{"formula": "L12 InAg3", "xc": "PET-OMAD-S (machine-learned potential)", "unit cell volume (4 atoms) [Å³]": 71.03}